Computed values

Formula & Space group & System & Theory & Remark & Electronic specific heat coefficient C_el/T [mJ/(mol K²)] \\
\hline
TaNbW2 & P4/mmm & (110) surface, 4.5 Å film & PBEsol+DMFT & - & 12.564 \\
ordered Ta0.75Nb0.25FeCoGa & P-43m & - & PBEsol+DMFT & - & 23.456 \\
AuNb & P4/mmm & - & PBEsol+DMFT & - & 4.848 \\
Ni5Ge & Cmmm & lattice fixed to that of Ni5Si & PBEsol+DMFT & - & 28.230 \\
NiBaSi (100) surface & P4/nmm & film 6.0 angstroms in thickness & PBEsol+DMFT & - & 7.215 \\
PtCo3 & I4/mmm & -4.5% uniaxial deformation along [001], cell otherwise fixed & PBEsol+DMFT & - & 47.92 \\
VNb2TaN4 & P-6m2 & - & PBEsol+DMFT & - & 1.008 \\
Al7Ti & Fm-3m & - & PBEsol+DMFT & - & 12.832 \\
ordered Hf0.5Zr0.5V5 & C2/m & - & PBEsol+DMFT & - & 37.896 \\
Ti2ZrTaN4 & Pmm2 & - & PBEsol+DMFT & - & 9.016 \\
Ga2ZnCo9 & P4/mmm & pressurized to 12 GPa & PBEsol+DMFT & - & 119.92 \\
In3Ni2 & P-3m1 & -2.4% [0001] uniaxial strain & PBEsol+DMFT & - & 4.775 \\
Zr4Rh3Co & Pm & - & PBEsol+DMFT & - & 9.408 \\
Ir7Cr & Fm-3m & -1.5% (111) biaxial strain & PBEsol+DMFT & - & 25.176 \\
Al2MoTi3 & P4/mmm & - & PBEsol+DMFT & - & 9.672 \\
CoTeS & Pmn2_1 & - & PBEsol+DMFT & doubtful: the result may owe much to the strain of another method's geometry & 18.108 \\
MnPrSi & P4/nmm & lattice fixed to that of PrRhSi & PBEsol+DMFT & - & 32.85 \\
ordered Hf0.5Ti0.5Nb3 & Cmmm & - & PBEsol+DMFT & - & 17.184 \\
ordered TiSb0.5P0.5 & P6_3/mmc & - & PBEsol+DMFT & - & 2.176 \\
PtRuGeSi & Pmc2_1 & - & PBEsol+DMFT & - & 0.264 \\
TiZrSi & - & slab model of the (001) surface, thickness: approx. 7 Å, indexing: ordered cell & PBEsol+DMFT & - & 9.033 \\
Nb2Te & P4/nmm & - & PBEsol+DMFT & - & 6.720 \\
RuSrBa2Se6 & I4/m & - & PBEsol+DMFT & - & 13.95 \\
CoMoTi & P3m1 & lattice fixed to that of WMoCo & PBEsol+DMFT & - & 15.618 \\